| Compound | Symmetry | Functional | Result |
|---|---|---|---|
| Ta3W2Co | P4/mmm | EAM (force field) | cell volume V (6 atoms) 96.41 Å³ |
| ordered Hf₀.₅Zr₀.₅Au | P4mm, No. 99 | HSE06 | unit-cell volume 78.45 Å³; number of atoms in the cell 4; volume per atom 19.61 Å³ |
| Al2S3 | R-3c | PBEsol | volume of the conventional unit cell (hexagonal axes, 30 atoms) 513.9 Å³ |
| PtSiS | Pca2₁, No. 29 | SCAN | volume of the unit cell (Z = 4) 192.4 Å³; volume per atom 16.03 Å³ |